{"formula": "C2H4O2", "sg": "Pna21", "xc": "r2SCAN+rVV10", "elastic shear modulus [GPa]": 5.8, "Young's modulus [GPa]": 15.1, "lateral contraction ratio ν": 0.30, "crystallographic density D_x [g/cm^3]": 1.43, "hydrostatic bulk modulus [GPa]": 12.2, "elastic anisotropy (universal index)": 0.72}
{"formula": "orthorhombic La2 N1 Sn1", "sg": "Cccm", "xc": "r2SCAN+rVV10", "elastic shear modulus [GPa]": 16.4, "Young's modulus [GPa]": 43.1, "lateral contraction ratio ν": 0.32, "crystallographic density D_x [g/cm^3]": 5.97, "hydrostatic bulk modulus [GPa]": 35.9, "elastic anisotropy (universal index)": 2.4}
{"formula": "trigonal Ge1 In2 Si1 Sr1", "sg": "P3m1", "xc": "r2SCAN", "elastic shear modulus [GPa]": 29.9, "Young's modulus [GPa]": 74.8, "lateral contraction ratio ν": 0.25, "crystallographic density D_x [g/cm^3]": 5.26, "hydrostatic bulk modulus [GPa]": 49.1, "elastic anisotropy (universal index)": 0.33}
{"formula": "Ca4GeSi", "sg": "R-3m", "xc": "r2SCAN", "elastic shear modulus [GPa]": 27.1, "Young's modulus [GPa]": 65.9, "lateral contraction ratio ν": 0.22, "crystallographic density D_x [g/cm^3]": 2.35, "hydrostatic bulk modulus [GPa]": 38.6, "elastic anisotropy (universal index)": 0.34}
{"formula": "monoclinic Ba1 Hf1 S3", "sg": "C2/m", "xc": "r2SCAN+rVV10", "elastic shear modulus [GPa]": 18.3, "Young's modulus [GPa]": 48.6, "lateral contraction ratio ν": 0.33, "crystallographic density D_x [g/cm^3]": 5.43, "hydrostatic bulk modulus [GPa]": 45.2, "elastic anisotropy (universal index)": 7.7}
{"formula": "hexagonal Zn3 Zr4", "sg": "P6/mmm", "xc": "r2SCAN", "elastic shear modulus [GPa]": 52.1, "Young's modulus [GPa]": 134, "lateral contraction ratio ν": 0.28, "crystallographic density D_x [g/cm^3]": 7.07, "hydrostatic bulk modulus [GPa]": 103, "elastic anisotropy (universal index)": 0.06}
{"formula": "tetragonal Hf4 Ru5 Y1", "sg": "P4/mmm", "xc": "r2SCAN", "elastic shear modulus [GPa]": 94.4, "Young's modulus [GPa]": 242, "lateral contraction ratio ν": 0.28, "crystallographic density D_x [g/cm^3]": 12.5, "hydrostatic bulk modulus [GPa]": 185, "elastic anisotropy (universal index)": 0.38}
{"formula": "rhombohedral S2 Se4 Ta1 W2", "sg": "R3m", "xc": "r2SCAN+rVV10", "elastic shear modulus [GPa]": 36.1, "Young's modulus [GPa]": 88.6, "lateral contraction ratio ν": 0.23, "crystallographic density D_x [g/cm^3]": 8.47, "hydrostatic bulk modulus [GPa]": 41.1, "elastic anisotropy (universal index)": 5.0}
{"formula": "orthorhombic In1 Mg1", "sg": "Pmma", "xc": "r2SCAN", "elastic shear modulus [GPa]": 10.6, "Young's modulus [GPa]": 29.6, "lateral contraction ratio ν": 0.39, "crystallographic density D_x [g/cm^3]": 5.06, "hydrostatic bulk modulus [GPa]": 45.4, "elastic anisotropy (universal index)": 1.5}
{"formula": "monoclinic Mg2NiH4", "xc": "r2SCAN", "elastic shear modulus [GPa]": 40.6, "Young's modulus [GPa]": 98.6, "lateral contraction ratio ν": 0.22, "crystallographic density D_x [g/cm^3]": 2.77, "hydrostatic bulk modulus [GPa]": 57.2, "elastic anisotropy (universal index)": 0.16, "experiment": "density = 2.685 g/cm³"}
{"formula": "orthorhombic B4 W1 Y1", "sg": "Pbam", "xc": "r2SCAN", "elastic shear modulus [GPa]": 206, "Young's modulus [GPa]": 475, "lateral contraction ratio ν": 0.15, "crystallographic density D_x [g/cm^3]": 8.25, "hydrostatic bulk modulus [GPa]": 229, "elastic anisotropy (universal index)": 0.03}
{"formula": "monoclinic Mn1 Pd1 Te4", "sg": "C2/m", "xc": "r2SCAN+rVV10", "elastic shear modulus [GPa]": 21.2, "Young's modulus [GPa]": 55.3, "lateral contraction ratio ν": 0.31, "crystallographic density D_x [g/cm^3]": 7.33, "hydrostatic bulk modulus [GPa]": 45.0, "elastic anisotropy (universal index)": 1.6}
{"formula": "orthorhombic Ag3 Ga8 Tb3", "sg": "Immm", "xc": "r2SCAN", "elastic shear modulus [GPa]": 51.1, "Young's modulus [GPa]": 129, "lateral contraction ratio ν": 0.26, "crystallographic density D_x [g/cm^3]": 8.58, "hydrostatic bulk modulus [GPa]": 89.3, "elastic anisotropy (universal index)": 0.31}
{"formula": "orthorhombic Lu1 N2 Nb1", "sg": "Pnma", "xc": "r2SCAN", "elastic shear modulus [GPa]": 147, "Young's modulus [GPa]": 363}
{"formula": "SrInAs", "sg": "Pnma", "xc": "r2SCAN+rVV10", "elastic shear modulus [GPa]": 24.1, "Young's modulus [GPa]": 60.9, "lateral contraction ratio ν": 0.27, "crystallographic density D_x [g/cm^3]": 5.31, "hydrostatic bulk modulus [GPa]": 43.0, "elastic anisotropy (universal index)": 0.17}
{"formula": "triclinic In1 Se3", "sg": "P1", "xc": "r2SCAN", "elastic shear modulus [GPa]": 7, "Young's modulus [GPa]": 18}